compound  space group  system  theory  intrinsic coherence length ξ$_{0}$ (r²SCAN, SOC-corrected where applicable) [nm]  r2SCAN pairing gap variation over the Fermi surface, with spin-orbit correction if any [%]  product λ⟨ω²⟩ of EPC constant and mean square phonon frequency in r2SCAN, with any SOC correction [meV²]
WNb$_{3}$  Fm$\bar{3}$m  spin-orbit: if heavy  Eliashberg theory (on r2SCAN's linear response, with PBEsol's spin-orbit correction)  90  31  260